Computed values

| compound | symmetry | theory | remark | energy relative to the P4/mmm phase [meV per atom] |
|---|---|---|---|---|
| orthorhombic Nb₃In | #65 | LAK | doubtful: it includes the strain energy of another functional's geometry | 74.51 |